Calculated properties

BeO (#136) by r2SCAN+rVV10 => unit-cell volume 56.64 Å³, number of atoms in the cell 8
CsTlTe (#160) by r2SCAN+rVV10 => unit-cell volume (hexagonal axes, 9 atoms) 404.6 Å³, volume per atom 44.96 Å³
CoRuNi$_3$Si$_{10}$ (#44) by LDA => unit-cell volume 390.3 Å³, number of atoms in the cell 30
Mg$_2$TeH$_2$ (#139) by r²SCAN => unit-cell volume (10 atoms) 146.5 Å³
Gd2Pd2Pb (P4/mbm) by r²SCAN => unit-cell volume 228.8 Å³, number of atoms in the cell 10, volume per atom 22.88 Å³
Cd$_4$Hg$_2$S$_4$TeSe (#1) by MACE-MPA-0 (machine-learned potential) => unit-cell volume (12 atoms) 344.8 Å³
FrCuHfSe3 (P21/m) by r2SCAN+rVV10 => unit-cell volume (12 atoms) 331.9 Å³
Ge$_2$TeS$_6$ (#4) by r2SCAN+rVV10 => unit-cell volume (18 atoms) 456.7 Å³